compound	method	remark	result
a-Si37Se63 (at.%)	r2SCAN+rVV10	a learned potential made the glass	harmonic cV at 500 K 0.395 J/(g K); harmonic cV at 600 K 0.401 J/(g K)
amorphous Sn69Ga31 oxide	r2SCAN+rVV10	a learned potential made the glass	harmonic cV at 100 K 0.163 J/(g K); harmonic cV at 150 K 0.246 J/(g K); harmonic cV at 200 K 0.312 J/(g K); harmonic cV at 250 K 0.361 J/(g K); harmonic cV at 300 K 0.398 J/(g K); harmonic cV at 400 K 0.446 J/(g K)
a-(SiO2)0.883(Li2O)0.117	r2SCAN+rVV10	a learned potential made the glass	harmonic cV at 100 K 0.285 J/(g K); harmonic cV at 150 K 0.452 J/(g K); harmonic cV at 200 K 0.592 J/(g K); harmonic cV at 250 K 0.708 J/(g K); harmonic cV at 300 K 0.804 J/(g K); harmonic cV at 400 K 0.950 J/(g K)
a-(In2O3)0.55(GeO2)0.45	r2SCAN+rVV10	a learned potential made the glass	harmonic cV at 500 K 0.458 J/(g K); harmonic cV at 600 K 0.472 J/(g K)
Fe60Co20Si6B14 metallic glass (at.%)	r²SCAN	a learned potential made the glass	harmonic cV at 500 K 0.488 J/(g K); harmonic cV at 600 K 0.496 J/(g K)
a-(Bi2O3)0.379(PbO)0.621	r2SCAN+rVV10	a learned potential made the glass; the cells have voids	harmonic cV at 500 K 0.234 J/(g K); harmonic cV at 600 K 0.238 J/(g K)
amorphous Hf66Zr34 oxide	r2SCAN+rVV10	a learned potential made the glass	harmonic cV at 500 K 0.370 J/(g K); harmonic cV at 600 K 0.382 J/(g K)
Fe65Co18Nb17 metallic glass (at.%)	r²SCAN	a learned potential made the glass	harmonic cV at 500 K 0.386 J/(g K); harmonic cV at 600 K 0.390 J/(g K)